Calculated properties

When Y2MgTe4 (space group C2/m) is calculated with r2SCAN + spin-orbit coupling (remark: The undoped crystal's own electrons and holes change the coefficient by 10 μV/K or more up to 10¹⁸ per cm³ at 900 K, and the second set's often at heavier doping and lower temperature too. Those values hang on the gap, and on giving electrons and holes the same relaxation time. r2SCAN usually makes a gap too narrow. HSE06 gives these bands a gap of 1.25 eV), the S (undoped, highest-σ direction, 600 K) is -401 uV/K, the S (undoped, highest-σ direction, 900 K) is -278 uV/K, the intrinsic Seebeck coefficient along the second most conductive axis at 600 K is 10 uV/K, the intrinsic Seebeck coefficient along the second most conductive axis at 900 K is 7 uV/K, the thermoelectric power of the undoped crystal along its least conducting principal axis at 600 K is 706 uV/K and the thermoelectric power of the undoped crystal along its least conducting principal axis at 900 K is 553 uV/K.

When Bi1 K3 Tb2 Te6 (space group C2/m) is calculated with r2SCAN+rVV10, the electron effective mass along a direction 8° from the reciprocal axis c* is 0.70 m_0, the electron effective mass at 8° from the a axis is 1.1 m_0 and the me* along b is 1.3 m_0.

When Ag2InAl2 (space group P4/mbm) is calculated with DFT (r2SCAN), the Bader partial charge averaged over Ag sites is -0.75 e, the Bader partial charge averaged over In sites is 0.19 e and the Bader partial charge averaged over Al sites is 0.66 e.

We ran r2SCAN+rVV10 with HSE06 band edges on H vacancy in C4H2Cl2N4O2 (space group C2/c) (site 8f at 0.1 0.07 0.01) and found that its E(+/0) - E_VBM is 1.94 eV, its E_CBM - E(+/0) is 1.56 eV, its E(0/−) - E_VBM is 2.07 eV and its E_CBM - E(0/−) is 1.43 eV.

When As1 La2 O2 (space group I4/mmm) (on the lattice of Y2AsO2) is calculated with DFT (PBEsol), the lowest optical-branch frequency at the BZ center (negative for an imaginary mode) is 129.1 1/cm.

We ran r2SCAN+rVV10 on rock-salt dysprosium bismuthide and found that its C11 is 154 GPa, its C12 is 16.4 GPa and its C44 is 25.9 GPa.

We ran DFT (r2SCAN) on Ca1 F6 Li1 Rh1 (space group P-31c) and found that its convex hull distance ΔE_hull is 0.0 meV/atom, its cohesive energy Ec is 4.54 eV/atom and its crystal density is 3.87 g/cm³.

We ran r2SCAN+rVV10 on Mn3 P1 S8 (space group R-3m) (at 600 K) and found that its lattice thermal conductivity κL in the a direction is 21 W/(m·K), its lattice thermal conductivity along [010] is 21 W/(m·K) and its κL along c is 1.4 W/(m·K).

We ran DFT (r2SCAN) on Ba1 Rh1 Sn4(100) surface (space group Pmma) and found that its surface energy per unit area is 0.18 J m⁻².

We ran DFT (r2SCAN) on KNpO2(NO3)3 (space group C2/c) and found that its VB1–VB2 splitting in the spin channel of the VBM is 0.00 eV and its energy offset to the valence-band maximum of the other spin channel is 1.13 eV.

We ran hybrid DFT (HSE06) on WNi2 (space group Immm) (+2% biaxial strain in the (001) plane, other dimensions held) and found that its electronic density of states near the Fermi level (within about 0.2 eV) is 0.418 states/eV per atom, its mean Fermi velocity ⟨vF⟩ is 6.067 10⁵ m/s, its elastic strain energy is 18.61 meV/atom and its average of the two in-plane principal stresses (tension taken as positive) is 11.85 GPa.

When Ag4 Mg1 Zn8 (space group Pmm2) is calculated with DFT (r2SCAN), the dip position in the reflection spectrum is 540 nm and the R at the reflectance dip is 62 %.

We ran r2SCAN+rVV10 on Ag1 Cl6 Os1 Tl1 (space group C2) and found that its average spin moment per Os atom including induced moments is 2 μ_B.

When monolayer GaTe in contact with VSe₂ is calculated with r2SCAN+rVV10, the work per unit area to rigidly separate the interface is 0.255 J m⁻², the interfacial separation d_int is 3.58 Å, the work function Φ of the contact is 5.23 eV and the vacuum level shift on adding the 2D layer is -0.308 eV.

We ran hybrid DFT (HSE06) on NaAg3TiSe4 (space group P-43m) and found that its theoretical Eg (direct) is 2.615 eV.

When a MgTe/Hg₀.₃₁₂₅Cd₀.₆₈₇₅Se₀.₁₂₅Te₀.₈₇₅ heterostructure grown on MgTe(001) is calculated with HSE06 + spin-orbit coupling, the conduction-band offset (Hg₀.₃₁₂₅Cd₀.₆₈₇₅Se₀.₁₂₅Te₀.₈₇₅ minus MgTe) is -1.578 eV, the valence-band offset (MgTe minus Hg₀.₃₁₂₅Cd₀.₆₈₇₅Se₀.₁₂₅Te₀.₈₇₅) is -0.805 eV, the theoretical bandgap of MgTe is 3.003 eV and the theoretical bandgap of Hg₀.₃₁₂₅Cd₀.₆₈₇₅Se₀.₁₂₅Te₀.₈₇₅ is 0.619 eV.

We ran hybrid DFT (HSE06) on Te at the Al position in amorphous AlN (mean over sites) (remark: this method failed its lab check in oxides; a learned potential made the glass) and found that its Hubbard correlation energy U_eff of the center with charge +2 is 0.28 eV and its Hubbard correlation energy U_eff of the center with charge +1 is 1.87 eV.

We ran DFT (r2SCAN) on Ge2 Ni9 Sc1 (space group P4/mmm) and found that its Vzz at the Sc nucleus is 0.75 ×10²¹ V/m², its Sc-site field-gradient asymmetry parameter is 0.00, its magnitude of the Sc quadrupole coupling constant is 4.00 MHz, its highest-frequency Sc NQR line is 0.857 MHz and its Vzz at the Ge nucleus is -0.02 ×10²¹ V/m².

When Ba3 Mo1 O9 Ta2 (space group P-3m1) (at 300 K) is calculated with r2SCAN+U (remark: metallic, and in good metals electrons carry most of the heat; the lattice part leaves out scattering by electrons, so may be too high), the lattice contribution to the thermal conductivity is 8.5 W/(m·K), the lattice contribution to thermal conductivity in the isotopically pure limit is 8.5 W/(m·K), the lattice thermal conductivity including grain-boundary scattering (100 nm grains) is 5.6 W/(m·K), the phonon thermal diffusivity Dph is 3.5 mm²/s, the constant-volume heat capacity is 2.45 MJ/(m³ K) and the anharmonic phonon linewidth as a percentage of phonon frequency (weighted by heat capacity) is 1.2.

We ran DFT (r2SCAN) on Al1 Ir1 La4 (space group F-43m) and found that its average QTAIM atomic volume of La is 28.5 Å^3, its average QTAIM atomic volume of Ir is 31.8 Å^3 and its average QTAIM atomic volume of Al is 31.2 Å^3.

When Fe1 Ru1 Y2 (space group I4/mmm) (double counting: fixed, bands: r2scan, kelvin: 600) is calculated with r2SCAN+DMFT at 600 K with a fixed double counting, paramagnetic, the charge gap of the paramagnetic DMFT solution is 0.0 eV, the largest screened local moment along one axis from paramagnetic DMFT is 1.40 μ_B and the largest equal-time local moment along one axis in DMFT is 2.04 μ_B.

We ran DFT (r2SCAN) on Gd1 Ir2 Si2 (space group P4/nmm) and found that its Im ε_inter at ħω = 3 eV is 12 and its Im ε_inter at ħω = 5 eV is 8.6.

We ran rev-vdW-DF2 on MgSn3Zn2O6 (space group Cmm2) and found that its mean atomic volume is 18.1 Å^3/atom.

When Al at the Ti position next to Mg at the Ti position in anatase (titanium dioxide) is calculated with hybrid DFT (HSE06), the binding energy of the complex for Al_Ti⁻ + Mg_Ti²⁻ -> (Al_Ti-Mg_Ti)³⁻ (energy released on pairing) is -0.14 eV.

When O on P's site next to O on P's site in zinc-blende GaP (space group F-43m) is calculated with DFT (r2SCAN) (remark: the host may rearrange around O_P–O_P(0)), the binding energy of the complex for O_P⁰ + O_P⁰ -> (O_P-O_P)⁰ (energy released on pairing) is 1.41 eV.

When α-lead orthovanadate (space group C2) is calculated with r2SCAN+U, at 0 K, by one route, the spontaneous polarization Ps is 22.7 μC/cm2.

When Ga2 O8 V3 (space group C2/c) is calculated with r2SCAN+U, the n-type DOS effective mass is 4.3 m_0, the effective density of states in the conduction band at room temperature is 2.2e+20 cm^-3, the gap to the next-higher conduction band in the same spin channel is 0.03 eV, the absolute energy difference between the majority- and minority-spin conduction band edges is 0.75 eV, the effective mass of a hole (m*h) is 3.6 m_0 and the density of states effective mass of holes is 2.3 m_0.

We ran DFT (r2SCAN) on Br6 Cd1 Cs2 Mn1 (space group P-6m2) (2 + 2 superlattice) (remark: not the ground state) and found that its E_f is -1.67 eV/atom.

When Cr1 F48 Ir7 Mg8 (space group R-3) is calculated with DFT (r2SCAN), the shear modulus is 29 GPa and the modulus of elasticity is 67 GPa.

We ran r2SCAN+U on Cl8 Li2 Pu1 Sr1 (space group P-1) and found that its Vzz at the Li nucleus is 0.094 ×10²¹ V/m², its Li-site field-gradient asymmetry parameter is 0.40, its magnitude of the Li quadrupole coupling constant is 0.091 MHz, its highest-frequency Li NQR line is 0.047 MHz, its Vzz at the Sr nucleus is 5.68 ×10²¹ V/m² and its Sr-site field-gradient asymmetry parameter is 0.98.

When Al1 As3 Ga4 N2 (space group R3m) (+0.5% biaxial strain in the (0001) plane) is calculated with r2SCAN+D3(BJ), the electronic density of states near the Fermi level (within about 0.2 eV) is 0.092 states/eV per atom.

We ran hybrid DFT (HSE06) on holes trapped by the film itself in amorphous As₂Se₃ (mean over sites) (remark: this method missed its lab check; a learned potential made the glass) and found that its E(2+/+) - E_VBM is 0.48 eV, its E_CBM - E(2+/+) is 1.42 eV, its E(+/0) - E_VBM is 0.14 eV, its E_CBM - E(+/0) is 1.77 eV, its E(2+/0) - E_VBM is 0.31 eV and its E_CBM - E(2+/0) is 1.59 eV.